SrSiOSe2 (P2_12_12_1, orthorhombic) by MACE-MPA-0 (machine-learned potential) → cell volume V 479.9 Å³, number of atoms in the cell 20
bismuth sodium titanate (P4/mmm, tetragonal) by SevenNet-0+D3(BJ) (machine-learned potential) → cell volume V (Z = 1) 116.4 Å³
LiAg3O2 (Ibam, orthorhombic) by PET-OMAD-S+D3(BJ) (machine-learned potential) → cell volume V (Z = 4) 312.7 Å³, volume per atom 13.03 Å³
MnPd15S16 (C2/m, monoclinic) by r2SCAN → cell volume V 1117 Å³, number of formula units Z 2
Ca2AlF8 (C2/m) by HSE06 → cell volume V 285.1 Å³, number of atoms in the cell 22, volume per atom 12.96 Å³
V5MnFe4 (P4/mmm, tetragonal) by MACE-MPA-0 (machine-learned potential) → cell volume V 118.2 Å³, number of atoms in the cell 10, volume per atom 11.82 Å³
Cr3AlN (Pm-3m, cubic) by MACE-MPA-0 (machine-learned potential) → cell volume V 56.38 Å³, number of formula units Z 1, volume per atom 11.28 Å³
Sn2Si3Ge3 (Cm, monoclinic) by PBEsol → cell volume V 387.1 Å³, number of formula units Z 2
Fr2PI4Br (I4mm, tetragonal) by r2SCAN → cell volume V (16 atoms) 783.5 Å³, volume per atom 48.97 Å³
hexagonal gadolinia by CHGNet 0.3.0+D3(BJ) (machine-learned potential) → cell volume V (5 atoms) 70.75 Å³
Al2B3N3P2 (I-4m2, tetragonal) by r2SCAN → cell volume V (20 atoms) 197.2 Å³
Zn6S3Te2Se (C2, monoclinic) by PBEsol → cell volume V (24 atoms) 538.6 Å³, volume per atom 22.44 Å³
Sc3GaN4 (C2/m, monoclinic) by PET-OMat-S (machine-learned potential) → cell volume V (16 atoms) 178.5 Å³
vanadium monoxide (P6_3/mmc, hexagonal) by HSEsol → cell volume V (4 atoms) 37.88 Å³
Ti4GaC3 (P6_3/mmc, hexagonal) by r2SCAN → cell volume V 190.4 Å³, number of formula units Z 2
YPtSb (F-43m) by LDA → cell volume V (12 atoms) 274.4 Å³
Ca2SiO4 (Pna21) by r2SCAN → cell volume V (Z = 4) 361.5 Å³
1T-SnSe2 (P-3m1) by rVV10 → cell volume V (3 atoms) 81.06 Å³
In3S4 (R-3m, rhombohedral) by optB86b-vdW → cell volume V (hexagonal axes, Z = 3) 470.0 Å³
ZrTi2Pd3Si3 (P3m1, trigonal) by PBEsol → cell volume V 153.2 Å³, number of atoms in the cell 9, volume per atom 17.02 Å³
CsCuTh(CN2)3 (P63) by r2SCANh → cell volume V 404.6 Å³, number of formula units Z 2
iron monoantimonide (P6_3/mmc, hexagonal) by PBE → cell volume V (4 atoms) 69.96 Å³, volume per atom 17.49 Å³
Sr2Pd3ZnAl2Ga2 (I2_12_12_1, orthorhombic) by HSE06 → cell volume V 814.6 Å³, number of atoms in the cell 40
germanium by PBE → cell volume V (8 atoms) 193.3 Å³